Compound & Symmetry & System & Method & Remark & Result \\
\hline
Si & - & S_{Si}–Pt_{Si} & HSE06 & - & net spin moment (charge +2) 0 μB; net spin moment (charge +1) 1 μB; net spin moment (charge -2) 0 μB \\
Si2N2O & Cmc21, No. 36 & V_{N}–B_{Si} & HSE06 & B_Si–v_N can rearrange into a lower defect & net spin moment (charge 0) 0 μB; net spin moment (charge -2) 0 μB \\